r2SCAN+U predicts that K3NaNi2Cl9 [P-3m1] has a net magnetic moment per formula unit of 3.0 μB. r2SCAN meta-GGA gives NiOsSb4 [P2_1/c, no. 14] a net magnetic moment per formula unit of 0.00 μB.